formula & functional & remark & electronic contribution to the dielectric constant & static dielectric constant \\
\hline
glassy Ta0.53Ti0.28Nb0.11Si0.08O2.32 & r2SCAN+rVV10 & a learned potential made the glass & 4.51 & 21.4 \\
glassy AlBOxNy (Al:B = 52:48, O:N = 76:24) & r2SCAN+rVV10 & a learned potential made the glass & 2.89 & 6.80 \\
glassy Si0.53B0.47O1.765 & r2SCAN+rVV10 & a learned potential made the glass; the cells have voids & 2.10 & 3.46 \\
glassy Si0.68Y0.24Sr0.08O1.8 & r2SCAN+rVV10 & a learned potential made the glass & 2.66 & 7.67 \\
glassy SiYOxNy (Si:Y = 61:39, O:N = 73:27) & r2SCAN+rVV10 & a learned potential made the glass & 3.40 & 10.8 \\
glassy Sn0.59In0.27Ga0.14O1.79 & r2SCAN+rVV10 & a learned potential made the glass & 4.31 & 15.9 \\
glassy In0.65Hf0.24Zr0.11O1.675 & r2SCAN+rVV10 & a learned potential made the glass & 4.43 & 18.5 \\
glassy Ge0.23P0.07Se0.39S0.31 & r2SCAN+rVV10 & a learned potential made the glass & 5.53 & 7.36 \\
melt-quenched amorphous Ge28.7Ti4.7O66.7 & r2SCAN+rVV10 & a learned potential made the glass & 2.80 & 6.30 \\